According to DFT-r2SCAN, WMoN2 (space group P-3m1, #164) has a volume of the unit cell of 40.03 Å³ and a number of formula units Z of 1.
At the DFT-PBE level, CaNi8Si3 (space group C2/c) shows a volume of the unit cell (Z = 4) of 590.9 Å³.
According to DFT-r2SCAN, monoclinic AlNbO4 (space group C2/m, #12) has a volume of the unit cell of 282.2 Å³ and a number of formula units Z of 4.
At the DFT-r2SCAN level, YbCuSb (space group P6_3/mmc, #194) shows a volume of the unit cell (Z = 2) of 133.8 Å³.
According to DFT-r2SCAN, BaRh2H7 (space group Cmmm, #65) has a volume of the unit cell (20 atoms) of 187.6 Å³.
According to r2SCAN+U, Li7Mn5O12 (space group P-1) has a volume of the unit cell (Z = 1) of 208.8 Å³.
At the DFT-PBEsol level, Pt2AuZn (space group P4/mmm, #123) shows a volume of the unit cell (4 atoms) of 59.86 Å³.
According to rVV10, GeAs2Te4 (space group R-3m) has a volume of the unit cell (hexagonal axes, 21 atoms) of 613.7 Å³.